Simulation summary

bct Pa(110)/InSe(0001) (P-6m2) interface; r2SCAN+rVV10 (remark: this method failed a lab check: work of separation); work of separation W_sep: 1.53 J m⁻²
cubic SiGe(110)/cubic ScAuSn(110) interface; r2SCAN+rVV10; work of separation W_sep: 2.08 J m⁻²; shortest interatomic distance across the interface: 2.46 Å; interface dipole potential: 0.518 eV
FeB-type TiB(101)/trigonal AgScSe2(10-12) interface; r2SCAN+rVV10 (remark: this method failed a lab check: work of separation); work of separation W_sep: 2.26 J m⁻²
two-layer CaHBr slab; r2SCAN+rVV10; ideal work of separation: 0.270 J m⁻²; shear stiffness: 31.4 GPa/nm; interlayer distance between facing atomic planes: 2.73 Å
D88 Ti5Si3(10-10)/FeSi-type PdGa(100) interface; r2SCAN+rVV10; work of separation W_sep: 3.63 J m⁻²; shortest interatomic distance across the interface: 2.42 Å; work function of Ti5Si3 minus that of PdGa: -0.522 eV
cubic CdTe(100)/orthorhombic SrSi6N8(100) interface; r2SCAN+rVV10; work of separation W_sep: 1.13 J m⁻²; shortest interatomic distance across the interface: 2.13 Å; interface dipole potential: 0.436 eV
rhombohedral Y2C(10-14)/orthorhombic AlInN2(110) [wurtzite (10-10)] interface; r2SCAN+rVV10 (remark: this method failed a lab check: work of separation); work of separation W_sep: 2.10 J m⁻²
film of Tl(0001) on B-terminated ReB2(0001); r2SCAN+rVV10; work of separation W_sep: 1.08 J m⁻²; min(W_sep, 2γ_metal): 0.94 J m⁻²; Young contact angle θY: 0 °; separation between the metal and substrate slabs: 2.65 Å
CsCl-type TiRe(100)/hexagonal AuSn(10-11) interface; r2SCAN+rVV10; work of separation W_sep: 3.71 J m⁻²; shortest interatomic distance across the interface: 2.72 Å; work function of TiRe minus that of AuSn: 0.35 eV
AlB2-type ThNi2(10-11)/rhombohedral Bi3Se4(0001) interface; r2SCAN+rVV10; work of separation W_sep: 2.22 J m⁻²; shortest interatomic distance across the interface: 2.31 Å; work function of ThNi2 minus that of Bi3Se4: -1.34 eV
trigonal Ni2In3(01-11)/cubic Ge(100) interface; r2SCAN+rVV10 (remark: this method failed a lab check: work of separation); work of separation W_sep: 1.78 J m⁻²
R-3 ZnPtF6(01-12) on R-3m RbLuSe2(10-14); r2SCAN+rVV10; work of separation W_sep: 0.55 J m⁻²; shortest interatomic distance across the interface: 2.13 Å; interface dipole potential: 2.10 eV